Computed values

We ran DFT (PBEsol) on In2Ga3As5 in C2 and found that its cell volume V is 495.3 Å³ and its number of formula units Z is 2.
We ran DFT (PBEsol) on Ni<sub>3</sub>CoSi<sub>4</sub> in Pm and found that its unit cell volume is 93.67 Å³ and its number of formula units Z is 1.